Computed values

Task: estimate the r²SCAN result for Ti$_{2}$MnNiIr$_{2}$Ga$_{2}$ (No. 115).
Answer: field gradient Vzz (Ti) 0.86 ×10²¹ V/m², field gradient's asymmetry (Ti) 0.12, quadrupole coupling size (Ti) 5.13 MHz, highest NQR line (Ti) 1.10 MHz, field gradient Vzz (Mn) 1.82 ×10²¹ V/m² and field gradient's asymmetry (Mn) 0.00

Task: estimate the r²SCAN result for ZrPdSi3 (P2/m).
Answer: quadrupole coupling size (Pd) 52.6 MHz and highest NQR line (Pd) 14.2 MHz

Q: What does GGA-PBEsol give for La$_{2}$Sc$_{2}$Si$_{2}$O (No. 139)?
A: The shear modulus is 52 GPa and the Young's modulus is 130 GPa.

Task: estimate the r²SCAN+rVV10 result for the (20-1) surface of Bi4Te5Se (Cm).
Answer: surface energy 0.41 J/m2

Q: What does HSE give for electrons in the conduction band of Dy$_{3}$InC (No. 221)?
A: The highest power factor over relaxation time (300 K) is 3.6 ×10¹⁰ W/(m K² s), the highest power factor over relaxation time (600 K) is 13 ×10¹⁰ W/(m K² s) and the highest power factor over relaxation time (900 K) is 25 ×10¹⁰ W/(m K² s).

Q: What does r²SCAN give for V$_{2}$O$_{5}$ (No. 55)?
A: The gap slope with pressure is 17.3 meV/GPa, the calculated gap slope with log volume is -0.46 eV and the hydrostatic bulk modulus is 26.9 GPa.
In the lab, V2O5 (Pmmn) shows a bulk modulus of 50 GPa.

Q: What does HSE give for the (100) SrNb$_{8}$O$_{14}$ surface (No. 55) (top layer 3 O (out of 4 O), then O (out of 4 O), 4 Nb, SrO$_{6}$, 4 Nb, 4 O and 4 O, from the bulk band edges)?
A: The surface ionization energy is 6.25 eV.

Task: estimate the r²SCAN result for CaGaTaO$_{5}$ (No. 15).
Answer: electron Frohlich coupling 3.01, electron polaron binding 210 meV, electron polaron mass 1.7 m_e, hole Frohlich coupling 5.44, hole polaron binding 392 meV and mean longitudinal polar phonon 66 meV

Q: What does r²SCAN+D3(BJ) give for CaN$_{2}$Cl$_{2}$ (No. 12) (+1.6% (001) biaxial strain) (remark: without LO-TO splitting)?
A: The highest zone-center phonon frequency is 2410 cm-1.

Q: What does r²SCAN give for NbNi$_{6}$Cu (No. 187)?
A: The mean Bader charge (Nb) is 1.22 e, the mean Bader charge (Ni) is -0.22 e and the mean Bader charge (Cu) is 0.12 e.

Task: estimate the r²SCAN+U result for BaMnNpO$_{5}$ (No. 15).
Answer: electrons per atom (filled shells, Ba 5p) 5.9, band centre from the valence band top (filled shells, Ba 5p) -11.30 eV, electrons per atom (filled shells, Mn 3d) 5.1, band centre from the valence band top (filled shells, Mn 3d) -2.41 eV, electrons per atom (filled shells, Np 6d) 1.7 and band centre from the valence band top (filled shells, Np 6d) -4.00 eV

Q: What does r²SCAN+rVV10 give for a-GeAsSe (atomic ratio Ge:As:Se = 20:26:54) (remark: a learned potential made the glass; its conductivities tend to be high)?
A: The Cahill-Pohl minimum thermal conductivity at 300 K is 0.28 W/(m K), the Cahill-Pohl minimum thermal conductivity at high temperature is 0.28 W/(m K), the longitudinal speed of sound is 2.31 km/s and the transverse speed of sound is 1.28 km/s.